First-principles data

Within r2SCAN, Ag2InF5 (Cmcm) is found to have a unit cell volume of 552.8 Å³ and a number of atoms in the cell of 32.
Within PET-OMat-S (machine-learned potential), Rb2FeIr3As4 (C222, No. 21) is found to have a volume of the unit cell (Z = 2) of 457.5 Å³.
NaUO3F (R3m, No. 160) was studied in r2SCAN+rVV10, where its conventional cell volume (hexagonal axes) equals 226.4 Å³ and its number of formula units Z equals 3.
Within PBE, Zr2Ni (I4/mcm, No. 140) is found to have a unit cell volume of 221.4 Å³ and a number of atoms in the cell of 12.
CaIrIn (Pnma, No. 62) was studied in PBEsol, where its conventional cell volume (12 atoms) equals 256.1 Å³.
Within PET-OMat-S (machine-learned potential), CrWB8 (Pmn21, No. 31) is found to have a unit cell volume of 160.8 Å³, a number of formula units Z of 2 and a volume per atom of 8.038 Å³.
Within PBEsol, Ba4AgZn (P4/mmm, No. 123) is found to have a cell volume of 241.6 Å³ and a number of formula units Z of 1.
Ni3Fe4Pd2Co3 (P321, No. 150) was studied in EAM (force field), where its conventional cell volume equals 143.5 Å³ and its number of formula units Z equals 1.
Within PET-OMat-S (machine-learned potential), orthorhombic platinum monogermanide is found to have a unit cell volume (Z = 4) of 134.7 Å³ and a volume per atom of 16.83 Å³.
Within r2SCAN+rVV10, Sc3Zr6GaGe7Te (Pmmn, No. 59) is found to have a unit cell volume of 699.5 Å³ and a number of formula units Z of 2.
Within r2SCAN+rVV10, Cs2Ac2ZrSe6 (C2/m, No. 12) is found to have a cell volume V (22 atoms) of 827.4 Å³.
Within HSE06+D3, Ag2GeTe2S (Cmc21, No. 36) is found to have a unit-cell volume of 637.0 Å³ and a number of atoms in the cell of 24.